First-principles data

According to PBEsol, Hf2Mg3Ru [P4/mmm, tetragonal] has an E_f of -0.14 eV atom⁻¹.
At the r²SCAN level, GaO2SY [P4mm, tetragonal] shows an E_f of -2.60 eV atom⁻¹.
At the r²SCAN level, Ga2NbV [P4/mmm, tetragonal] shows an E_f of -0.29 eV atom⁻¹.
At the r²SCAN level, Rb2AgVS4 [Fddd] shows an E_f of -1.14 eV atom⁻¹.
According to r²SCAN, ThNiHg [Cmcm] has an E_f of -0.46 eV atom⁻¹.
At the r²SCAN level, Au3TiZn5 [P6_3/mcm, hexagonal] shows an E_f of -0.25 eV atom⁻¹.
At the HSE06 level, GaSe2V [R-3m, rhombohedral] (remark: doubtful: it includes the strain energy of another functional's geometry) shows an E_f of -0.48 eV atom⁻¹.
At the r2SCAN+rVV10 level, C28H34 [P-1, triclinic] shows an E_f of -0.08 eV atom⁻¹.
At the HSE06 level, Pt4MgGa5 [Cm] shows an E_f of -0.80 eV atom⁻¹.
According to r2SCAN+U, Ca2O6TaV [P-1, triclinic] has an E_f of -3.22 eV atom⁻¹.
At the r²SCAN level, SnTi5 [Cmmm, orthorhombic] shows an E_f of -0.21 eV atom⁻¹.
According to SevenNet-0 (machine-learned potential), RuP (ruthenium monophosphide) [Pnma, orthorhombic] has an E_f of -0.60 eV atom⁻¹.
According to r2SCAN+rVV10, Cl6Cs2LiTl [Fm-3m, cubic] has an E_f of -1.82 eV atom⁻¹.
According to SCAN+rVV10, Sn3C3Si2 [P3m1] has an E_f of 0.79 eV atom⁻¹.
According to r²SCAN, Ir4Mg3Ta [P4/mmm, tetragonal] has an E_f of -0.63 eV atom⁻¹.
At the HSE06 level, Cd4HgSTe4 [R3m, rhombohedral] shows an E_f of -0.54 eV atom⁻¹.
At the LDA level, AuNi8PdSn2 [P3m1, trigonal] (remark: doubtful: it includes the strain energy of another functional's geometry) shows an E_f of -0.08 eV atom⁻¹.
At the vdW-DF2 level, BiK2NbO6 [Fm-3m, cubic] (remark: doubtful: it includes the strain energy of another functional's geometry) shows an E_f of -1.97 eV atom⁻¹.
According to SG4, Ta2TiC3 [Immm] has an E_f of -0.81 eV atom⁻¹.
At the r2SCAN+rVV10 level, MoNb2Te4 [P-1, triclinic] shows an E_f of -0.42 eV atom⁻¹.
According to r2SCAN+U, FeSiO3 (iron(II) metasilicate) [C2/c, monoclinic] has an E_f of -2.48 eV atom⁻¹. As measured, Fe2Si2O6 (ferrosilite, Pbca) has a formation enthalpy of -2390.4 kJ/mol (298 K).
At the PBEsol level, CrN4TiV2 [Imma, orthorhombic] (Imma order with 62% unlike pairs) (remark: doubtful) shows an E_f of -1.24 eV atom⁻¹.
According to r2SCAN+rVV10, alpha-beryllium dihydride (no spin) has an E_f of -0.10 eV atom⁻¹. As measured, BeH2 (phase not stated) has a formation enthalpy of -0.0665 eV/atom (298.15 K).
At the r2SCAN+rVV10 level, Cs4AlSbCl12 [P4/mmm] shows an E_f of -1.87 eV atom⁻¹.